First-principles data

[r2SCAN] NaRh4S8 (space group R3m): density = 4.05 g/cm³, energy above competing phases = 139 meV/atom, cohesive energy = 4.12 eV/atom, states at Fermi level = 0.76 per eV per atom